DFT-r2SCAN run on Li1 N2 Re1 (space group P6₃/mmc, No. 194) finished: ρ = 10.04 g/cm³, E_hull (compound itself excluded from the hull) = -237 meV per atom, E_coh per atom = 5.34 eV atom⁻¹
DFT-PBE run on Ag1 F2 Li1 (space group I4̄2d, No. 122) (remark: doubtful) finished: lattice constant c = 8.201 angstrom
DFT-r2SCAN run on MnFe2CoB4 (space group Imm2) finished: ρ = 6.94 g/cm³, E_coh per atom = 5.57 eV atom⁻¹, Fermi-level density of states = 0.321 per eV per atom
PBE0 run on Zn2SeS (space group P3m1) finished: calculated largest gap near EF = 3.312 eV, calculated energy separation between the highest filled and lowest empty states = 3.312 eV
r2SCAN+rVV10 run on Cl9 Cs3 Ge2 (space group P3m1, No. 156) finished: ρ = 3.48 g/cm³, E_hull (compound itself excluded from the hull) = -3 meV per atom, E_coh per atom = 3.29 eV atom⁻¹
DFT-PBEsol run on zinc-blende BeS (space group F-43m), +0.8% uniaxial strain along [111] finished: lowest optical phonon frequency at Γ (imaginary shown as negative) = 568.4 1/cm, direction-averaged lattice contribution to the thermal conductivity at 300 K = 178.3 W/mK, phonon thermal conductivity perpendicular to the c-axis at 300 K = 179.6 W/mK, lattice thermal conductivity in the c direction at 300 K = 175.6 W/mK, directionally averaged lattice thermal conductivity at 300 K without isotope scattering = 196.5 W/mK
PET-MAD-S 1.6 (machine-learned potential) run on TiWN (space group P3m1) finished: single-crystal elastic constant C44 = 70.39 GPa, Poisson's ratio (Voigt–Reuss–Hill average) = 0.347, longitudinal sound speed in the polycrystalline material = 5.894 km s⁻¹, polycrystalline transverse sound velocity = 2.853 km s⁻¹, ΘD (elastic) = 416.9 K
DFT-r2SCAN run on TiP-type hafnium phosphide finished: ρ = 9.68 g/cm³, E_hull (compound itself excluded from the hull) = -151 meV per atom, E_coh per atom = 6.31 eV atom⁻¹, Fermi-level density of states = 0.27 per eV per atom; vs experiment: density = 9.78 g/cm³ (X-ray)